Within r²SCAN, orthorhombic Sr3Sn4 in Cmcm, No. 63 is found to have a mean atoms-in-molecules (AIM) charge on Sr of 1.35 e and a mean atoms-in-molecules (AIM) charge on Sn of -1.01 e. Within r²SCAN, tetragonal La2NiPt4Sn3 in P-4m2, No. 115 is found to have a mean atoms-in-molecules (AIM) charge on La of 1.66 e, a mean atoms-in-molecules (AIM) charge on Ni of 0.03 e, a mean atoms-in-molecules (AIM) charge on Pt of -1.23 e and a mean atoms-in-molecules (AIM) charge on Sn of 0.52 e. Within r²SCAN, tetragonal Ca2MgSnN in P4/mmm, No. 123 is found to have a mean atoms-in-molecules (AIM) charge on Ca of 1.37 e, a mean atoms-in-molecules (AIM) charge on Mg of 1.58 e, a mean atoms-in-molecules (AIM) charge on Sn of -2.08 e and a mean atoms-in-molecules (AIM) charge on N of -2.24 e. monoclinic Bi3O5 in C2/m, No. 12 was studied in r²SCAN, where its mean atoms-in-molecules (AIM) charge on Bi equals 2.02 e and its mean atoms-in-molecules (AIM) charge on O equals -1.21 e. orthorhombic Sr2CdAsP in Cmc21, No. 36 was studied in r²SCAN+rVV10, where its mean atoms-in-molecules (AIM) charge on Sr equals 1.42 e, its mean atoms-in-molecules (AIM) charge on Cd equals 0.31 e, its mean atoms-in-molecules (AIM) charge on As equals -1.59 e and its mean atoms-in-molecules (AIM) charge on P equals -1.55 e. tetragonal Ba4CaF10 in I4/m, No. 87 was studied in r²SCAN, where its mean atoms-in-molecules (AIM) charge on Ba equals 1.71 e, its mean atoms-in-molecules (AIM) charge on Ca equals 1.72 e and its mean atoms-in-molecules (AIM) charge on F equals -0.86 e. KYMo2O8 in Pbcn was studied in r²SCAN, where its mean atoms-in-molecules (AIM) charge on K equals 0.90 e, its mean atoms-in-molecules (AIM) charge on Y equals 2.33 e, its mean atoms-in-molecules (AIM) charge on Mo equals 2.75 e and its mean atoms-in-molecules (AIM) charge on O equals -1.09 e. triclinic Na8Ti5O14 in P-1, No. 2 was studied in r²SCAN, where its mean atoms-in-molecules (AIM) charge on Na equals 0.87 e, its mean atoms-in-molecules (AIM) charge on Ti equals 2.27 e and its mean atoms-in-molecules (AIM) charge on O equals -1.31 e.